Calculated properties

r²SCAN predicts that Cs2KIF8 (I-4m2) has an electron density of states mass of 11 m_e, an effective density of conduction states at 300 K of 9.7e+20 per cm³, a distance to the next conduction band of 0.01 eV, a hole mass of 12 m_e, a hole density of states mass of 19 m_e and an effective density of valence states at 300 K of 2.1e+21 per cm³.
r²SCAN predicts that N$_3$WY (Pmc2$_1$) has an electron density of states mass of 1.5 m_e, an effective density of conduction states at 300 K of 4.4e+19 per cm³, a distance to the next conduction band of 0.38 eV, a hole mass of 1.2 m_e, a hole density of states mass of 1.3 m_e and an effective density of valence states at 300 K of 3.7e+19 per cm³.
r²SCAN gives Ag3ReCl2F6 (C2/m) an electron density of states mass of 5.9 m_e, an effective density of conduction states at 300 K of 3.6e+20 per cm³, a distance to the next conduction band of its spin of 0.89 eV, a hole mass of 3.7 m_e, a hole density of states mass of 4.7 m_e and an effective density of valence states at 300 K of 2.5e+20 per cm³.
r2SCAN+rVV10 gives Tl2CdNpCl8 (P2/m) an electron density of states mass of 6.9 m_e, an effective density of conduction states at 300 K of 4.5e+20 per cm³, a distance to the next conduction band of its spin of 0.00 eV, a distance to the conduction bottom of the other spin of 0.57 eV, a hole mass of 2.2 m_e and a hole density of states mass of 1.5 m_e.
r2SCAN+rVV10 gives CsHg2AlS4 (I222, no. 23) an electron density of states mass of 0.34 m_e, an effective density of conduction states at 300 K of 4.9e+18 per cm³, a distance to the next conduction band of 2.27 eV, a hole mass of 2.9 m_e, a hole density of states mass of 3.1 m_e and an effective density of valence states at 300 K of 1.4e+20 per cm³.
r²SCAN gives Cl$_2$K$_5$O$_4$Tc (Amm2) an electron density of states mass of 4.0 m_e, an effective density of conduction states at 300 K of 2e+20 per cm³, a distance to the next conduction band of its spin of 0.02 eV, a hole density of states mass of 16 m_e, an effective density of valence states at 300 K of 1.7e+21 per cm³ and a distance to the next valence band of its spin of 0.12 eV.
r2SCAN+rVV10 predicts that CdCl$_5$KTl$_2$ (Immm) has an electron density of states mass of 0.39 m_e, an effective density of conduction states at 300 K of 6.1e+18 per cm³, a distance to the next conduction band of 0.69 eV, a hole mass of 0.83 m_e, a hole density of states mass of 2.2 m_e and an effective density of valence states at 300 K of 7.9e+19 per cm³.
r²SCAN gives HfV(PO4)3 (R3c) an electron density of states mass of 11 m_e, an effective density of conduction states at 300 K of 8.7e+20 per cm³, a distance to the next conduction band of 0.00 eV, a hole mass of 6.0 m_e, a hole density of states mass of 14 m_e and an effective density of valence states at 300 K of 1.3e+21 per cm³.
r²SCAN gives AgRuCl6 (R-3) an electron density of states mass of 1.8 m_e, an effective density of conduction states at 300 K of 6e+19 per cm³, a distance to the next conduction band of its spin of 0.12 eV, a hole mass of 4.7 m_e, a hole density of states mass of 8.1 m_e and an effective density of valence states at 300 K of 5.8e+20 per cm³.
r2SCAN+rVV10 predicts that CsGeNbS5 (P-1, no. 2) has an electron density of states mass of 1.6 m_e, an effective density of conduction states at 300 K of 4.9e+19 per cm³, a distance to the next conduction band of 0.70 eV, a hole mass of 3.0 m_e, a hole density of states mass of 6.5 m_e and an effective density of valence states at 300 K of 4.2e+20 per cm³.
r2SCAN+U gives CoF$_9$K$_3$Mg$_2$ (P-3m1) an electron density of states mass of 14 m_e, an effective density of conduction states at 300 K of 1.3e+21 per cm³, a distance to the next conduction band of its spin of 1.14 eV, a distance to the conduction bottom of the other spin of 1.56 eV, a hole mass of 26 m_e and a hole density of states mass of 18 m_e.
r2SCAN+U predicts that F$_{11}$OV$_4$ (P1) has an electron density of states mass of 4.6 m_e, an effective density of conduction states at 300 K of 2.5e+20 per cm³, a distance to the next conduction band of its spin of 0.21 eV, a distance to the conduction bottom of the other spin of 1.16 eV, a hole mass of 11 m_e and a hole density of states mass of 4.2 m_e.
r2SCAN+rVV10 predicts that C$_{17}$H$_{18}$O$_4$ (Cc) has an electron density of states mass of 4.9 m_e, an effective density of conduction states at 300 K of 2.7e+20 per cm³, a distance to the next conduction band of 0.00 eV, a hole mass of 5.1 m_e, a hole density of states mass of 4.5 m_e and an effective density of valence states at 300 K of 2.4e+20 per cm³.
r2SCAN+U gives MgVF6 (P-1) an electron density of states mass of 18 m_e, an effective density of conduction states at 300 K of 1.9e+21 per cm³, a distance to the next conduction band of its spin of 0.00 eV, a distance to the conduction bottom of the other spin of 0.74 eV, a hole mass of 19 m_e and a hole density of states mass of 13 m_e.
r²SCAN predicts that Ag$_7$ClF$_2$S$_2$ (Imm2) has an electron density of states mass of 0.37 m_e, an effective density of conduction states at 300 K of 5.6e+18 per cm³, a distance to the next conduction band of 1.16 eV, a hole mass of 1.7 m_e, a hole density of states mass of 2.5 m_e and an effective density of valence states at 300 K of 9.7e+19 per cm³.
r²SCAN gives CuEuS$_2$SeY (Cmcm) an electron density of states mass of 0.93 m_e, an effective density of conduction states at 300 K of 2.2e+19 per cm³, a distance to the next conduction band of its spin of 0.28 eV, a distance to the conduction bottom of the other spin of 0.05 eV, a hole density of states mass of 23 m_e and an effective density of valence states at 300 K of 2.8e+21 per cm³.
r²SCAN gives B$_2$CsH$_8$Na (R-3m) an electron density of states mass of 0.82 m_e, an effective density of conduction states at 300 K of 1.9e+19 per cm³, a distance to the next conduction band of 0.96 eV, a hole mass of 4.4 m_e, a hole density of states mass of 17 m_e and an effective density of valence states at 300 K of 1.8e+21 per cm³.
r²SCAN predicts that Na2LuF6 (P1) has an electron density of states mass of 18 m_e, an effective density of conduction states at 300 K of 1.9e+21 per cm³, a distance to the next conduction band of its spin of 0.03 eV, a hole density of states mass of 26 m_e, an effective density of valence states at 300 K of 3.4e+21 per cm³ and a distance to the next valence band of its spin of 0.00 eV.
r2SCAN+rVV10 predicts that DyRb$_3$Tb$_2$Te$_6$ (C2/m) has an electron density of states mass of 1.3 m_e, an effective density of conduction states at 300 K of 3.8e+19 per cm³, a distance to the next conduction band of 0.21 eV, a hole mass of 0.52 m_e, a hole density of states mass of 1.0 m_e and an effective density of valence states at 300 K of 2.7e+19 per cm³.
r2SCAN+U gives Co2OF3 (Cmcm) an electron density of states mass of 8.0 m_e, an effective density of conduction states at 300 K of 5.7e+20 per cm³, a distance to the next conduction band of its spin of 0.00 eV, a distance to the conduction bottom of the other spin of 2.24 eV, a hole mass of 9.8 m_e and a hole density of states mass of 8.4 m_e.
r²SCAN predicts that Ra2PrNbO6 (C2/m) has an electron density of states mass of 1.4 m_e, an effective density of conduction states at 300 K of 4.2e+19 per cm³, a distance to the next conduction band of 0.66 eV, a hole mass of 3.8 m_e, a hole density of states mass of 12 m_e and an effective density of valence states at 300 K of 1.1e+21 per cm³.
r2SCAN+rVV10 predicts that As$_2$Ca$_2$Hg (Cmc2$_1$) has an electron density of states mass of 0.13 m_e, an effective density of conduction states at 300 K of 1.2e+18 per cm³, a distance to the next conduction band of 0.35 eV, a hole mass of 0.31 m_e, a hole density of states mass of 0.41 m_e and an effective density of valence states at 300 K of 6.5e+18 per cm³.
r²SCAN predicts that AsBrF$_3$Fr (C2/m) has an electron density of states mass of 4.1 m_e, an effective density of conduction states at 300 K of 2.1e+20 per cm³, a distance to the next conduction band of 0.02 eV, a hole mass of 2.8 m_e, a hole density of states mass of 6.4 m_e and an effective density of valence states at 300 K of 4e+20 per cm³.
r2SCAN+rVV10 gives Cs$_3$S$_6$Tb$_2$Tm (C2/m) an electron density of states mass of 1.2 m_e, an effective density of conduction states at 300 K of 3.1e+19 per cm³, a distance to the next conduction band of 0.59 eV, a hole mass of 0.97 m_e, a hole density of states mass of 1.9 m_e and an effective density of valence states at 300 K of 6.5e+19 per cm³.